Computed values

orthorhombic yttrium titanium sulfide (Y2TiS5) [Pnma] | r²SCAN | hole mass (along c) 0.44 m_e | hole mass (along b) 0.64 m_e | hole mass (along a) 0.96 m_e
tetragonal lanthanum nickel silver antimonide (La2Ni4AgSb3) [P-4m2] | r²SCAN | mean interband ε2 from 800 to 2500 nm 28
cubic neodymium rhodium carbide (NdRh3C) [Pm-3m] | r²SCAN | highest phonon energy 71 meV
monoclinic calcium nickel iodide (Ca2NiI) [P21/m] | GGA-PBEsol | energy of formation -0.75 eV/atom